Computed values

- RbNaPb$_2$Te$_3$ (R3m): r2SCAN meta-GGA conventional cell volume (hexagonal axes) 776.6 Å³, number of formula units Z 3
- ScZr$_2$Si$_2$ (P4/mbm): r2SCAN meta-GGA conventional cell volume (10 atoms) 188.0 Å³
- Cu$_2$H (P-3m1): r2SCAN+rVV10 conventional cell volume (3 atoms) 25.14 Å³, volume per atom 8.380 Å³
- W7PoO24 (P1): r2SCAN+U conventional cell volume 844.8 Å³, number of formula units Z 2, volume per atom 13.20 Å³
- AuAg$_2$Bi (P-6m2): r2SCAN meta-GGA conventional cell volume (4 atoms) 85.56 Å³
- Y$_4$Bi$_2$AsS (P2/m): r2SCAN+rVV10 conventional cell volume 213.8 Å³, number of atoms in the cell 8
- NbRu3O8 (Cmmm): revPBE conventional cell volume (Z = 2) 269.0 Å³
- vanadium phosphide (VP) (Cmcm): TM conventional cell volume (Z = 4) 99.44 Å³
- LiSr2IO6 (Fm-3m): r2SCAN meta-GGA conventional cell volume (Z = 4) 493.2 Å³, volume per atom 12.33 Å³
- Ag2PbSnS2Se2 (C2): r2SCAN meta-GGA conventional cell volume (16 atoms) 419.0 Å³
- MgCrBr$_6$ (R-3): HSE06 hybrid DFT conventional cell volume (hexagonal axes, Z = 3) 629.5 Å³, volume per atom 26.23 Å³
- Co$_4$HfTiGe$_4$ (Cmmm): r2SCAN meta-GGA conventional cell volume 280.4 Å³, number of formula units Z 2
- Sr$_4$CdInSnSi (Cm): r2SCAN meta-GGA conventional cell volume (32 atoms) 1082 Å³
- Th$_2$FeOs$_3$ (P6$_3$/mmc): r2SCAN meta-GGA conventional cell volume (Z = 2) 224.5 Å³
- Cd4Mg4Te7Se (P3m1): PET-OMat-S (machine-learned potential) conventional cell volume (16 atoms) 552.5 Å³
- ZnSnO$_2$ (Pm): PBE+D3(BJ) conventional cell volume 180.3 Å³, number of atoms in the cell 12
- cuprous oxide (Cu$_2$O) (Fd-3m): DFT (PBEsol) conventional cell volume 581.7 Å³, number of atoms in the cell 24, volume per atom 24.24 Å³
- Ba4InNbO8 (I41/amd): r2SCAN meta-GGA conventional cell volume 927.4 Å³, number of atoms in the cell 56, volume per atom 16.56 Å³
- rocksalt potassium iodide: DFT-LDA conventional cell volume 316.3 Å³, number of atoms in the cell 8, volume per atom 39.53 Å³
- Zr3Be5Zn (P-6m2): r2SCAN meta-GGA conventional cell volume 128.2 Å³, number of atoms in the cell 9
- Sc$_4$GaN$_5$ (Immm): r2SCAN meta-GGA conventional cell volume 222.1 Å³, number of formula units Z 2
- alpha-pentatantalum trisilicide (I4/mcm): DFT (PBE) conventional cell volume 512.6 Å³, number of formula units Z 4, volume per atom 16.02 Å³
- IrSi2 (Fm-3m): r2SCAN meta-GGA conventional cell volume (Z = 4) 183.0 Å³
- Cu$_4$Zn$_3$ (R-3): r2SCAN meta-GGA conventional cell volume (hexagonal axes) 516.2 Å³, number of formula units Z 6
- Fe2Co3Pt7Ni2 (P4mm): EAM (force field) conventional cell volume (Z = 1) 179.0 Å³, volume per atom 12.79 Å³
- GeHf2Te3 (P-3m1): optB88-vdW conventional cell volume (Z = 1) 164.5 Å³
- Zr$_2$TaAu$_2$ (I4/mmm): PET-MAD-S 1.6 (machine-learned potential) conventional cell volume (Z = 2) 194.5 Å³
- orthorhombic perovskite scandium chromite: r2SCAN meta-GGA conventional cell volume (Z = 4) 198.6 Å³, volume per atom 9.930 Å³
- Ca$_3$PClI$_2$ (P4/mmm): r2SCANh conventional cell volume (Z = 1) 220.2 Å³, volume per atom 31.45 Å³
- Sr2Au6SiAs (Pmmn): r2SCAN meta-GGA conventional cell volume 456.4 Å³, number of formula units Z 2
- Ga$_2$SnTe$_4$ (I-4): r2SCAN meta-GGA conventional cell volume (Z = 2) 478.2 Å³, volume per atom 34.16 Å³
- TaAlCSi (R3m): DFT (PBE) conventional cell volume (hexagonal axes) 159.9 Å³, number of formula units Z 3